Simulation summary

ZnSc3O (Pm-3m) by LDA => volume 15.5 Å^3/atom
Am2GaMnO6 (P21/c) by r²SCAN+U => unsigned on-site spin magnetic moment (Mn, w/ SOC) 3.29 μB, unsigned on-site spin magnetic moment (Am, w/ SOC) 5.24 μB, total spin mag. moment incl. SO coupling 7.69 μB per formula unit
TiRuSi2Se6 (R3) by r²SCAN+rVV10 => calculated density 5.18 g/cm3, energy above the lowest-energy combination of other phases 119 meV atom⁻¹, E_coh per atom 4.38 eV atom⁻¹
bixbyite Sc2O3, Sc 2p3/2 XPS peak by HSE06 => VBM-referenced binding energy (BE) 397.65 eV
Sn3Y5P (P63/mcm) by r²SCAN (remark: metallic, and in good metals electrons carry most of the heat) => B/G 1.47, compressional wave velocity 4.75 km s⁻¹, transverse speed of sound 2.84 km s⁻¹, average sound speed v_avg 3.14 km s⁻¹, Debye temperature TD 312 K, amorphous limit of the lattice thermal conductivity 0.65 W/m·K
NbTiN2 (P63/mmc) by r²SCAN => calculated density 6.94 g/cm3, E_coh per atom 6.76 eV atom⁻¹, electronic density of states at the Fermi level N(EF) 0.564 per eV per atom
ScSrPO (Pmc21) by SG4 => bulk modulus B 54 GPa
PtZrSe2Te2 (P3m1), neutral V_Zr (next to 6 Se), simulation box of 36 atoms by rVV10 => DOS within ~0.4 eV of EF 0.411 states/eV per atom